First-principles data

orthorhombic Y(HSeO$_3$)(SeO$_3$)·2H$_2$O [P2$_1$2$_1$2$_1$, no. 19] | r2SCAN+rVV10 | E$_f$ -1.50 eV/atom
rhombohedral Ca$_2$BiAt [R$\bar{3}$m, no. 166] | r2SCAN+rVV10 | calculated E$_g$^dir 1.25 eV | calculated E$_g$ (with SOC) 0.75 eV | calculated E$_g$^dir (with SOC) 0.75 eV